Calculations on CsLa4Zn2GeAsO5 in #10 with r2SCAN meta-GGA yield a density of 6.06 g/cm³ and a cohesive energy of 5.30 eV/atom. With r²SCAN+rVV10, we obtain for AgMnIn2Te4 in Fmm2 a shear modulus of 9.9 GPa, a Young's modulus of 27.1 GPa, a Poisson ratio of 0.37, a density of 5.59 g/cm³, a hydrostatic bulk modulus of 28.4 GPa and a universal anisotropy index of 2.9. Calculations on TaCuGaAl in #47 with r2SCAN meta-GGA yield a volume of 14.6 Å³ per atom. Calculations on Te vacancy in MgBe2Te3 in Cc (site 4a at 0.36 0.23 0.63) with DD-RSH-CAM (remark: further charges may be stable) yield a transition level above valence band (+2/0) of 1.61 eV, a transition level below conduction band (+2/0) of 1.49 eV, a transition level above valence band (0/-1) of 2.64 eV, a transition level below conduction band (0/-1) of 0.45 eV, a transition level above valence band (-1/-2) of 2.65 eV and a transition level below conduction band (-1/-2) of 0.44 eV. Calculations on Cu2WS4 on HfSSe with r²SCAN+rVV10 with HSE06 band edges yield an electron barrier from the lower sheet into the upper of 0.920 eV. Calculations on a (110)-oriented RhBi4 surface in #125 (19.9 Å film) with r2SCAN meta-GGA yield a work function of 3.99 eV. With r2SCAN meta-GGA, we obtain for Ba3Sr2Ag3 in #63 a net magnetic moment of 0.09 μB per atom. With DFT (PBEsol), we obtain for the (11-20) surface of In2Ga2N3As in P3m1 (7.1 Å film) a surface electron affinity of 4.62 eV. Calculations on Ag9BS6 in #1 with r2SCAN meta-GGA yield a volume of 18.7 Å³ per atom. With r²SCAN+rVV10, we obtain for pseudocubic CdIn2Se4 a band centre from the valence band top (filled shells, Se 4p) of -1.92 eV. With DFT-LDA, we obtain for AuAlGeSe4 in #82 (on the lattice of AuAlSiSe4) a hole mass (harmonic mean over directions) of 0.200 m_e. Calculations on RbYGeS3 in #11 with r²SCAN+rVV10 yield a field gradient Vzz (Ge) of -9.80 ×10²¹ V/m², a field gradient's asymmetry (Ge) of 0.21, a quadrupole coupling size (Ge) of 46.4 MHz and a highest NQR line (Ge) of 7.71 MHz. With PET-OMat-S (machine-learned potential), we obtain for Ni2Cu4Al in #160 a formation energy of -0.04 eV per atom. Calculations on NaSrMg2F7 in #74 with r2SCAN meta-GGA yield an electron density of states mass of 0.54 m_e, an effective density of conduction states at 300 K of 1e+19 per cm³, a distance to the next conduction band of 1.79 eV, a hole mass of 17 m_e, a hole density of states mass of 17 m_e and an effective density of valence states at 300 K of 1.8e+21 per cm³. Calculations on Nb4SiC2As in #187 with r2SCAN meta-GGA yield a states at the Fermi level of 0.30 per eV per atom. With WC, we obtain for Pb_Ru⁰ in PbRu2O6 in #162 (27-atom cell) (remark: doubtful: a missing or small moment may come from starting with too little spin, or none) a net spin moment of the cell of 0.009 μB and a largest spin moment on one atom of 0.002 μB. Calculations on Ba2CuMgMo2F14 in C2/c with r²SCAN+U yield a site moments (Cu) of -0.75 μB and a site moments (Mo) of 1.70 μB. Calculations on Rb2MgPd2O6 in C2/m with r2SCAN meta-GGA yield a mean electron effective mass of 1.90 electron masses. Calculations on BaPdAl3 in #107 with r2SCAN meta-GGA yield an interband ε2 (0.5 eV) of 25, an interband ε2 (0.75 eV) of 33, an interband ε2 (1 eV) of 54, an interband ε2 (1.25 eV) of 33, an interband ε2 (1.5 eV) of 26 and an interband ε2 (2 eV) of 14. With PET-OMAD-S+D3(BJ) (machine-learned potential), we obtain for C2H6Hg in #14 a volume of 9.6 Å³ per atom. With r2SCAN meta-GGA, we obtain for Cd6RhO8 in #225 a formation energy of -1.17 eV per atom. Calculations on Hf2Pd3Pt3 in #47 with r2SCAN meta-GGA yield an electrons per atom (filled shells, Hf 5d) of 2.8, a band centre from the Fermi level (filled shells, Hf 5d) of -4.51 eV, an electrons per atom (filled shells, Pd 4d) of 9.2, a band centre from the Fermi level (filled shells, Pd 4d) of -4.22 eV, an electrons per atom (filled shells, Pt 5d) of 9.0 and a band centre from the Fermi level (filled shells, Pt 5d) of -4.45 eV. Calculations on Sc2MnCo3 in #194 with r2SCAN meta-GGA (remark: metallic, and in good metals electrons carry most of the heat) yield a bulk over shear modulus of 2.95, a longitudinal sound speed of 5.33 km/s, a transverse sound speed of 2.58 km/s, a mean sound speed of 2.89 km/s, a Debye temperature of 354 K and a minimum lattice thermal conductivity of 0.99 W/(m K). Calculations on Dy3Ni6Ga2 in #229 with r2SCAN meta-GGA yield a mean phonon frequency (Dy) of 104 cm-1, a mean phonon frequency (Ni) of 166 cm-1 and a mean phonon frequency (Ga) of 169 cm-1.